1. molybdenum phosphide (space group Pnma): r2SCAN min. optical phonon freq. at Γ (imag. as negative) 164.1 cm^-1
2. MoB2(10−14) with a CoAl(110) overlayer: r²SCAN+rVV10 work of separation (WoS) 3.70 J/m2, adhesion energy Wad (capped at twice the metal's surface energy) 3.70 J/m2, contact angle 67 degrees, interfacial spacing d 1.66 Å
3. SnZnAsP (space group I212121), +3.6% strain along the [100] axis, no transverse cell relaxation: GW (G0W0 from r²SCAN) computed Eg (direct) 0.873 eV
4. RuCo2Ba3O9 (space group Cm): r²SCAN+U average on-site force constant of Ba 91 N/m, average on-site force constant of Co 457 N/m, average on-site force constant of Ru 558 N/m, average on-site force constant of O 180 N/m